Calculated properties

SrAgIn in Pnma; DFT-r2SCAN; states at the Fermi level 0.40 per eV per atom
FeCoGe2 in P-3m1; DFT-r2SCAN; largest atomic moment 2.52 μB; magnetisation 0.00 T; size of the spin polarisation at Fermi level 0.00 %; lead of parallel spins over the best other order -5 meV per magnetic atom
Na2SmBiSe4 in P2/m; r²SCAN+rVV10; nearest neighbours (Sm–Se) 2.92 Å; nearest neighbours (Bi–Se) 2.94 Å; nearest neighbours (Na–Se) 3.00 Å
La2SiO4Se in Pbcm; DFT-r2SCAN; electronic permittivity 4.85; ionic permittivity 20.5; refractive index 2.20; birefringence 0.016; reflectance below the gap 0.141; electronic polarisability 17.4 Å³ per formula unit
C(111) [Fd-3m] deposited on TiO2(110) [P42/mnm]; r²SCAN+rVV10; shortest distance across 1.39 Å
cubic Nb3Sn, neutral missing Sn atom, Sn-rich growth conditions; DFT-r2SCAN (remark: ends as Nb on Sn's site beside a vacancy of Nb); unrelaxed formation energy 4.61 eV
V2Mn3 in I4/mmm, cell parameters taken from V2Ru3; DFT-r2SCAN (remark: doubtful); lowest optical phonon at the zone centre (negative if imaginary) 137.4 cm⁻¹
Cd3HgSTe3 in P3m1, -1% uniaxial strain along [11-20]; PET-MAD-S 1.6 (machine-learned potential); lowest optical phonon at the zone centre (negative if imaginary) 20.17 cm⁻¹
bixbyite In2O3 in Ia-3, N on O's site next to a vacancy of O; DFT-HSE06; net spin moment (charge +1) 0 μB
Na2CuMgCl5 in Cmc21; DFT-r2SCAN; distance to the next valence band 0.00 eV
Nd2Mo2O7 in I41/a; r²SCAN+U; mean Bader basin volume (Nd) 16.0 Å³; mean Bader basin volume (Mo) 11.0 Å³; mean Bader basin volume (O) 13.1 Å³
Ag2NiO3 in P-3m1; r²SCAN+U; field gradient Vzz (Ag) -2.92 ×10²¹ V/m²; field gradient's asymmetry (Ag) 0.00; field gradient Vzz (Ni) -0.50 ×10²¹ V/m²; field gradient's asymmetry (Ni) 0.00; quadrupole coupling size (Ni) 1.96 MHz; highest NQR line (Ni) 0.982 MHz
YCo2In(001) surface in Pmma, t_film = 21.2 Å; DFT-PBEsol; magnetic moment 0.5 μB per atom
BaPdF4 in I4/mcm; DFT-HSE06; computed least direct gap 3.76 eV; computed band gap with spin-orbit coupling 3.71 eV
Rb2KAlH6 in Fm-3m; r²SCAN shifted to the HSE06 gap; refractive index at long wavelengths 1.71; electronic permittivity 2.92; refractive index at 589 nm 1.75; Abbe number 27; onset of direct absorption at 1 per μm 4.85 eV; computed onset above band gap 0.87 eV
MnP-type CoP; r²SCAN+D3; isotropic shear modulus 124 GPa; isotropic Young's modulus 311 GPa; isotropic Poisson's ratio 0.253; elastic constant C11 400 GPa; elastic constant C12 133 GPa; elastic constant C13 120 GPa
TaNbW2 in F-43m, Pb substituting for Nb, 1 in 8; vdW-DF-cx (remark: doubtful); density of states within about 0.4 eV of the Fermi level 0.695 states/eV per atom
In(101) [I4/mmm] deposited on LaOF(001) [P4/nmm]; r²SCAN+rVV10; shortest distance across 2.41 Å; interface dipole -0.0815 eV
kotoite-type Mg3(BO3)2, missing B atom, defect formation energy minimized over growth conditions; r²SCAN with HSE06 band edges (remark: further charges may be stable); formation energy with Fermi level at valence band top (charge +2) 1.54 eV; formation energy with Fermi level at valence band top (charge +1) 1.84 eV; formation energy with Fermi level at valence band top (charge 0) 4.42 eV; formation energy with Fermi level at valence band top (charge -1) 6.86 eV; formation energy with Fermi level at valence band top (charge -2) 10.35 eV; formation energy with Fermi level at valence band top (charge -3) 15.12 eV
HfTi3O8 in Pm; DFT-PBEsol; static dielectric constant 13
Na2ZnSiO4 in Pc; r²SCAN+rVV10; shear modulus 33 GPa; Young's modulus 89 GPa
Zr5Hg4 in P63/mcm; DFT-r2SCAN; formation energy -0.2 eV per atom
CsAuSiS3 in C2/m; r²SCAN+rVV10; distance to the next valence band 0.24 eV
Cu2AlBS4 in I-4, electrons as charge carriers; HSE06 with spin–orbit coupling; Seebeck coefficient at 600 K (doping 1e+18 per cm³) -492 μV/K; Seebeck coefficient at 600 K (doping 1e+19 per cm³) -297 μV/K; Seebeck coefficient at 600 K (doping 1e+20 per cm³) -138 μV/K; Seebeck coefficient at 600 K (doping 1e+21 per cm³) -79 μV/K
Cs3AgF4(100) surface in Immm, t_film = 6.0 Å; r²SCAN+rVV10; surface ionization energy 2.9 eV
Mg5In2Sn4 in P2/m; DFT-r2SCAN; states at Fermi level with spin-orbit coupling 0.41 per eV per atom
ScHfN2 in P4/mmm; DFT-r2SCAN; phonon-limited resistivity at 300 K 10 μΩ cm
CdZnGe2P4 in I-4; DFT-r2SCAN; electron mass (in the ab plane) 0.26 m_e; electron mass (along c) 0.28 m_e
C11H15AgCl2N2O6S in P21; r²SCAN+rVV10; nearest neighbours (O–H) 0.97 Å; nearest neighbours (N–H) 1.01 Å; nearest neighbours (C–H) 1.08 Å; nearest neighbours (C–N) 1.34 Å; nearest neighbours (C–C) 1.38 Å; nearest neighbours (O–S) 1.45 Å
K2TeO4 in I4/mmm; DFT-HSE06; formation energy -1.4 eV per atom
Fe3Co in P21/m; DFT-r2SCAN; mean Bader basin volume (Fe) 11.5 Å³; mean Bader basin volume (Co) 11.6 Å³
ZnGa2GeN4 in I-42m, temperature: 600, bands: hse06, doping: 19; Boltzmann transport with scattering in proportion to the density of states (r²SCAN's bands fitted to HSE06's, with spin-orbit coupling); Seebeck coefficient with 10¹⁹ electrons per cm³ at 600 K, with scattering in proportion to the density of states -147 μV/K; Seebeck coefficient with 10¹⁹ holes per cm³ at 600 K, with scattering in proportion to the density of states 407 μV/K